monoclinic CaAuScTe3 [P2_1/m]
functional: r2SCAN+rVV10
elastic constant (C44): 22.4 GPa
elastic constant (C55): 15.8 GPa
elastic constant (C66): 30.9 GPa
elastic constant (C15): -3.6 GPa
elastic constant (C25): 1.2 GPa
elastic constant (C35): 0.0 GPa

BaSrLa4O8 [Pmc21]
functional: r2SCAN
elastic constant (C44): 41.3 GPa
elastic constant (C55): 39.4 GPa
elastic constant (C66): 47.4 GPa

orthorhombic PtAg5Zn6 [Immm]
functional: r2SCAN
elastic constant (C11): 182 GPa
elastic constant (C12): 108 GPa
elastic constant (C13): 55.8 GPa
elastic constant (C22): 125 GPa
elastic constant (C23): 108 GPa
elastic constant (C33): 170 GPa

monoclinic Ca5VO6 [C2/m]
functional: r2SCAN+U
elastic constant (C11): 236 GPa
elastic constant (C12): 65.8 GPa
elastic constant (C13): 73.2 GPa
elastic constant (C22): 234 GPa
elastic constant (C23): 72.7 GPa
elastic constant (C33): 228 GPa

tetragonal Cu2SiSe4 [I-42m]
functional: r2SCAN
elastic constant (C11): 45.3 GPa
elastic constant (C12): 32.4 GPa
elastic constant (C13): 43.2 GPa
elastic constant (C33): 71.2 GPa
elastic constant (C44): 21.5 GPa
elastic constant (C66): 16.5 GPa

orthorhombic KNiPaS3 [Cmcm]
functional: r2SCAN
elastic constant (C11): 118 GPa
elastic constant (C12): 22.4 GPa
elastic constant (C13): 10.9 GPa
elastic constant (C22): 43.7 GPa
elastic constant (C23): 22.5 GPa
elastic constant (C33): 152 GPa

hexagonal NbAl5 [P6_322]
functional: r2SCAN
elastic constant (C11): 165 GPa
elastic constant (C12): 94.8 GPa
elastic constant (C13): 82.3 GPa
elastic constant (C33): 218 GPa
elastic constant (C44): 75.7 GPa

monoclinic Y4GaTeS2 [P2/m]
functional: r2SCAN
elastic constant (C46): 24.0 GPa

monoclinic Pt2Cu3 [C2/m]
functional: r2SCAN
elastic constant (C46): -5.3 GPa

triclinic ZnInAlTe2Se2 [P1]
functional: r2SCAN+rVV10
elastic constant (C45): -0.1 GPa
elastic constant (C46): 0.6 GPa
elastic constant (C56): 0.7 GPa

monoclinic La4IrPt2 [C2/m]
functional: r2SCAN
elastic constant (C44): 17.3 GPa
elastic constant (C55): 8.9 GPa
elastic constant (C66): 22.4 GPa
elastic constant (C35): 5.9 GPa

10H-carborundum [P3m1]
functional: r2SCAN
elastic constant (C11): 524 GPa
elastic constant (C12): 110 GPa
elastic constant (C13): 51.4 GPa
elastic constant (C33): 575 GPa
elastic constant (C44): 174 GPa
elastic constant (C14): -0.1 GPa

YTa3O9 [P21/m]
functional: r2SCAN
elastic constant (C11): 261 GPa
elastic constant (C12): 52.1 GPa
elastic constant (C13): 121 GPa
elastic constant (C22): 402 GPa
elastic constant (C23): 32.6 GPa
elastic constant (C33): 270 GPa

rhombohedral Hf3FeCo8 [R3m]
functional: r2SCAN
elastic constant (C11): 309 GPa
elastic constant (C12): 135 GPa
elastic constant (C13): 112 GPa
elastic constant (C33): 327 GPa
elastic constant (C44): 67.8 GPa
elastic constant (C14): -27.2 GPa

tetragonal VBO4 [I-4]
functional: r2SCAN
elastic constant (C16): 1.1 GPa

low-temperature NaTiSi2O6 pyroxene
functional: r2SCAN+U
elastic constant (C24): 16.1 GPa
elastic constant (C25): 0.3 GPa
elastic constant (C26): -1.3 GPa
elastic constant (C34): -7.8 GPa
elastic constant (C35): 2.8 GPa
elastic constant (C36): -2.0 GPa

orthorhombic Sr3CaS4 [Cmmm]
functional: r2SCAN+rVV10
elastic constant (C11): 104 GPa
elastic constant (C12): 19.5 GPa
elastic constant (C13): 45.5 GPa
elastic constant (C22): 130 GPa
elastic constant (C23): 19.8 GPa
elastic constant (C33): 103 GPa

orthorhombic ZrTaC [Pmmn]
functional: r2SCAN
elastic constant (C11): 362 GPa
elastic constant (C12): 104 GPa
elastic constant (C13): 86.3 GPa
elastic constant (C22): 463 GPa
elastic constant (C23): 115 GPa
elastic constant (C33): 222 GPa

tetragonal La2Ni4Si3P [P4mm]
functional: r2SCAN
elastic constant (C11): 240 GPa
elastic constant (C12): 74.0 GPa
elastic constant (C13): 86.6 GPa
elastic constant (C33): 162 GPa
elastic constant (C44): 87.3 GPa
elastic constant (C66): 59.2 GPa

rhombohedral Co3Al3Si [R-3m]
functional: r2SCAN
elastic constant (C11): 333 GPa
elastic constant (C12): 113 GPa
elastic constant (C13): 83.8 GPa
elastic constant (C33): 328 GPa
elastic constant (C44): 92.0 GPa
elastic constant (C14): 24.6 GPa

PtAg2Au9 [P4/mmm]
functional: r2SCAN
elastic constant (C11): 172 GPa
elastic constant (C12): 138 GPa
elastic constant (C13): 142 GPa
elastic constant (C33): 174 GPa
elastic constant (C44): 39.1 GPa
elastic constant (C66): 34.7 GPa

tetragonal V4Ga3 [I4/mmm]
functional: r2SCAN
elastic constant (C11): 160 GPa
elastic constant (C12): 94.8 GPa
elastic constant (C13): 66.0 GPa
elastic constant (C33): 255 GPa
elastic constant (C44): 84.4 GPa
elastic constant (C66): 91.5 GPa

monoclinic Ba2MgIn2Bi4 [C2/m]
functional: r2SCAN+rVV10
elastic constant (C11): 44.9 GPa
elastic constant (C12): 29.4 GPa
elastic constant (C13): 20.7 GPa
elastic constant (C22): 50.0 GPa
elastic constant (C23): 30.6 GPa
elastic constant (C33): 46.6 GPa

monoclinic Mg4Ir2B3 [C2/m]
functional: r2SCAN
elastic constant (C44): 50.0 GPa
elastic constant (C55): 90.2 GPa
elastic constant (C66): 26.1 GPa
elastic constant (C15): 8.7 GPa
elastic constant (C25): -20.7 GPa
elastic constant (C35): -79.5 GPa

Sc2ZnAl9 [P4/mmm]
functional: r2SCAN
elastic constant (C11): 144 GPa
elastic constant (C12): 78.8 GPa
elastic constant (C13): 54.4 GPa
elastic constant (C33): 154 GPa
elastic constant (C44): 23.2 GPa
elastic constant (C66): 63.4 GPa

W6Fe6C [Fd-3m]
functional: r2SCAN
elastic constant (C11): 438 GPa
elastic constant (C12): 179 GPa
elastic constant (C44): 137 GPa

rhombohedral Ca4Zn3Ga [R-3m]
functional: r2SCAN
elastic constant (C11): 79.6 GPa
elastic constant (C12): 21.8 GPa
elastic constant (C13): 13.4 GPa
elastic constant (C33): 86.6 GPa
elastic constant (C44): 22.7 GPa
elastic constant (C14): -10.8 GPa

orthorhombic NdP3O9 (neodymium metaphosphate) [C222_1]
functional: r2SCAN
elastic constant (C44): 14.7 GPa
elastic constant (C55): 21.8 GPa
elastic constant (C66): 32.7 GPa

orthorhombic KVO2(SO4) [P2_12_12_1]
functional: r2SCAN
elastic constant (C44): 20.0 GPa
elastic constant (C55): 18.9 GPa
elastic constant (C66): 14.5 GPa

monoclinic Hf2Pd3Zn2 [C2/m]
functional: r2SCAN
elastic constant (C44): 23.1 GPa
elastic constant (C55): 54.1 GPa
elastic constant (C66): 37.9 GPa
elastic constant (C15): -6.4 GPa
elastic constant (C25): -15.6 GPa
elastic constant (C35): -15.1 GPa

La6GeTe5 [C2/m]
functional: r2SCAN+rVV10
elastic constant (C11): 98.6 GPa
elastic constant (C12): 31.7 GPa
elastic constant (C13): 48.0 GPa
elastic constant (C22): 97.8 GPa
elastic constant (C23): 47.8 GPa
elastic constant (C33): 81.1 GPa

triclinic Rb2Bi(ClO4)5 [P-1]
functional: r2SCAN
elastic constant (C24): 0.0 GPa
elastic constant (C25): -0.2 GPa
elastic constant (C26): 1.6 GPa
elastic constant (C34): -0.1 GPa
elastic constant (C35): -1.6 GPa
elastic constant (C36): 3.7 GPa